First-principles data

Crystal & Symmetry & Theory & Result \\
\hline
monoclinic RbLiSnO$_{2}$ (rubidium lithium tin oxide) & C2/m & r²SCAN+rVV10 & calculated electronic band gap 2.34 eV \\
tetragonal Ba$_{2}$RhIrGe$_{2}$ (barium rhodium iridium germanide) & P$\bar{4}$m2 & r²SCAN+rVV10 & logarithmic volume derivative of the magnetic moment -1.82; inverse volume compressibility 24.8 GPa \\
triclinic C$_{4}$H$_{10}$CaN$_{8}$O$_{6}$ & P$\bar{1}$ & r²SCAN+rVV10 & average Ca Bader charge 1.68 e; average C Bader charge 1.44 e; average O Bader charge -1.28 e; average N Bader charge -0.64 e; average H Bader charge 0.53 e \\
Mg2Rh5InB2 & P4/mbm & r2SCAN meta-GGA & unscreened plasma frequency 4.01 eV; Fermi velocity v$_{F}$ (rms) 5.57 ×10⁵ m/s; product of resistivity and mean free path 17.7 ×10⁻¹⁶ Ω m²; minimum plasma frequency 3.16 eV; largest principal value of ω$_{p}$ 5.32 eV; ρ$_{0λ}$ along the best axis 10.2 ×10⁻¹⁶ Ω m² \\